{"formula": "Ti2ZnN", "sg": "R-3m, No. 166", "xc": "optB88-vdW", "unit cell volume (hexagonal axes) [Å³]": 156.9, "number of formula units Z": 3}
{"formula": "Y4SiO8", "sg": "C2/m, No. 12", "xc": "GGA-PBEsol", "cell volume V [Å³]": 349.8, "number of formula units Z": 2, "volume per atom [Å³]": 13.45}
{"formula": "HfCl4 (hafnium(IV) chloride)", "sg": "P2/c, No. 13", "xc": "PBE+D3(BJ)", "unit cell volume (Z = 2) [Å³]": 272.7}
{"formula": "antifluorite Li2S", "sg": "Fm-3m", "xc": "PET-OMat-S (machine-learned potential)", "volume of the unit cell [Å³]": 184.9, "number of formula units Z": 4, "volume per atom [Å³]": 15.41}
{"formula": "Ba8Sr8Ca7SnMo8O48", "sg": "F-43m, No. 216", "xc": "r2SCAN meta-GGA", "cell volume (320 atoms) [Å³]": 4576, "volume per atom [Å³]": 14.30}
{"formula": "AgCu2SiF8", "sg": "P-1, No. 2", "xc": "r2SCAN meta-GGA", "unit-cell volume (12 atoms) [Å³]": 147.4}
{"formula": "InSn", "sg": "Fddd, No. 70", "xc": "MACE-MPA-0 (machine-learned potential)", "remark": "doubtful: it relaxed to a cell whose proportions differ from the given one's by over 8%", "unit cell volume (Z = 8) [Å³]": 440.0, "volume per atom [Å³]": 27.50}
{"formula": "Al5Zn", "sg": "P-6m2, No. 187", "xc": "optB86b-vdW", "unit cell volume (6 atoms) [Å³]": 98.07}
{"formula": "AlB2-type zirconium boride", "sg": "P6/mmm, No. 191", "xc": "GGA-PBE", "volume of the conventional unit cell (3 atoms) [Å³]": 30.87}
{"formula": "YTaN2O", "sg": "Pmc21, No. 26", "xc": "HSE06 hybrid DFT", "cell volume (10 atoms) [Å³]": 125.3}
{"formula": "AlGa3Te6", "sg": "P1, No. 1", "xc": "SevenNet-0 (machine-learned potential)", "unit-cell volume (10 atoms) [Å³]": 330.2}
{"formula": "Fe2Co2Ni", "sg": "I4/mmm, No. 139", "xc": "r2SCAN meta-GGA", "unit cell volume (10 atoms) [Å³]": 113.6, "volume per atom [Å³]": 11.36}
{"formula": "YAl3PN3", "sg": "Cm", "xc": "MACE-MPA-0 (machine-learned potential)", "unit cell volume [Å³]": 225.6, "number of atoms in the cell": 16}
{"formula": "CdZnO2", "sg": "P3m1", "xc": "PET-OMAD-S (machine-learned potential)", "unit-cell volume [Å³]": 55.39, "number of formula units Z": 1}
{"formula": "Sc4RhCu3", "sg": "P4/mmm, No. 123", "xc": "HSE06 hybrid DFT", "unit cell volume [Å³]": 137.5, "number of atoms in the cell": 8}
{"formula": "MnPdGe", "sg": "P-62m", "xc": "r2SCAN meta-GGA", "unit cell volume (Z = 3) [Å³]": 138.5, "volume per atom [Å³]": 15.39}
{"formula": "TiAu3", "sg": "Pmmn, No. 59", "xc": "r2SCAN meta-GGA", "volume of the conventional unit cell (8 atoms) [Å³]": 135.5}
{"formula": "Ca2PtO4", "sg": "Cmmm, No. 65", "xc": "r²SCAN+D3(BJ)-ATM", "unit cell volume (14 atoms) [Å³]": 200.0, "volume per atom [Å³]": 14.28}
{"formula": "Bi2Sb2Se3Te2S", "sg": "Pm, No. 6", "xc": "PET-MAD-S 1.6+D3(BJ) (machine-learned potential)", "cell volume V [Å³]": 292.0, "number of formula units Z": 1, "volume per atom [Å³]": 29.20}
{"formula": "Ag2ZnSiO4", "sg": "I-4, No. 82", "xc": "r2SCAN meta-GGA", "unit cell volume [Å³]": 206.6, "number of atoms in the cell": 16}
{"formula": "AgAuAl", "sg": "Fmm2, No. 42", "xc": "EAM (force field)", "unit cell volume (12 atoms) [Å³]": 207.9}
{"formula": "K2Na5AgSe4", "sg": "Cm, No. 8", "xc": "SevenNet-0 (machine-learned potential)", "unit cell volume [Å³]": 652.5, "number of formula units Z": 2, "volume per atom [Å³]": 27.19}
{"formula": "Ba6Sr5Mg", "sg": "Immm", "xc": "r2SCAN meta-GGA", "cell volume [Å³]": 1396, "number of atoms in the cell": 24, "volume per atom [Å³]": 58.15}
{"formula": "Pd2Cu8Be9Pb", "sg": "P4/nmm", "xc": "r2SCAN meta-GGA", "unit cell volume [Å³]": 450.0, "number of formula units Z": 2, "volume per atom [Å³]": 11.25}
{"formula": "ZnGeBr6", "sg": "C2/c, No. 15", "xc": "r2SCAN meta-GGA", "cell volume V [Å³]": 1184, "number of formula units Z": 4}
{"formula": "CdZn(SCN)4", "sg": "I-4", "xc": "r2SCAN meta-GGA", "volume of the unit cell (28 atoms) [Å³]": 562.0}
{"formula": "eta-Ta2N3", "xc": "GGA-PBE", "cell volume [Å³]": 201.8, "number of formula units Z": 4}
{"formula": "CaLiAs", "sg": "I4/mmm, No. 139", "xc": "PET-OMAD-S (machine-learned potential)", "unit cell volume [Å³]": 253.0, "number of atoms in the cell": 12}
{"formula": "PbSi7", "sg": "I-42m, No. 121", "xc": "GFN1-xTB (tight binding)", "unit-cell volume (Z = 2) [Å³]": 382.9}
{"formula": "Ag2CuNTe4", "sg": "P-421m, No. 113", "xc": "HSE06 hybrid DFT", "conventional cell volume [Å³]": 409.1, "number of atoms in the cell": 16}
{"formula": "α-quartz SiO2", "sg": "P3221", "xc": "rigid-ion Morse (force field)", "unit cell volume (Z = 3) [Å³]": 114.1}
{"formula": "Fe2PdF6", "sg": "P42/mnm, No. 136", "xc": "r²SCAN+U", "unit-cell volume (Z = 2) [Å³]": 230.6, "volume per atom [Å³]": 12.81}